Calculated properties

At the r²SCAN level, As4PdSi3 (No. 121) shows a density ρ of 4.78 g/cm^3, an E_compound − E_competing phases of 169 meV/atom, a cohesive energy Ec of 3.74 eV atom⁻¹ and a Fermi-level density of states of 0.01 per eV per atom.